Simulation summary

formula; symmetry; system; method; remark; result
Zr2TaC3; I4/mmm, No. 139; H in an interstitial position; r2SCAN meta-GGA; in a cell of 24 atoms; "binding energy of one added H atom -1.18 eV; volume that one added H atom takes up 2.7 Å³"
NiP; Pbca, No. 61; H in an interstitial position; r2SCAN meta-GGA; -; "binding energy of one added H atom -0.91 eV; volume that one added H atom takes up 7.4 Å³; change of the cell's net moment with one H atom added 0.00 μB"